compound  space group  case  theory  remark  result
ErIr₃B₂  P6/mmm, No. 191  -  r2SCAN meta-GGA  4f levels left out  calculated band gap with SOC 0.00 eV
Th₃Te₃H₃IBr₂  Cm, No. 8  lattice parameters set to Th₃Se₃H₃IBr₂ values  rVV10  -  minimum optical phonon frequency ω_min at the Γ point (imaginary modes negative) 54.14 cm^-1
TiSe2  P63mc  -  r²SCAN+rVV10  -  3d orbital population per Ti atom (occupied states) 2.7; titanium 3d band centre (filled states only, Fermi level at zero) -3.05 eV; 4p orbital population per Se atom (occupied states) 4.5; selenium 4p band centre (filled states only, Fermi level at zero) -3.03 eV
La₂Cu₂O₂TeSe  P4mm, No. 99  -  r²SCAN shifted to the HSE06 gap  -  real part of the refractive index at 589 nm with the electric field perpendicular to c 2.93; n_c(589 nm) 2.79